First-principles data

Formula & Space group & Method & Result \\
\hline
Ru2SrAs2 & I4/mmm, no. 139 & HSEsol & total magnetization per formula unit 0.00 Bohr magnetons \\
MgNa2SiO4 & Pc, no. 7 & DFT-r2SCAN & total spin moment 0.00 μB per formula unit \\
Ga2GeTe & Pmn2_1, no. 31 & r²SCAN+rVV10 & magnetic moment per formula unit 0.00 μB \\
NaRbTe3 & Cmc2_1, no. 36 & r²SCAN+rVV10 & net magnetic moment 0.00 μB/formula unit \\
Co2CrGe & Fm-3m & DFT-PBE & total magnetic moment 4.0 μB/formula unit \\
Al4IrLaSi2 & P4/mmm, no. 123 & DFT-PBE & magnetic moment 0.00 μB per formula unit \\
Ni(NO3)2 (nickel nitrate) & C2/c, no. 15 & r²SCAN+U+rVV10 & net moment 0.00 μB/formula unit \\
Li2AlGe3 & P-4m2 & DFT-r2SCAN & net magnetic moment 0.00 μB per formula unit \\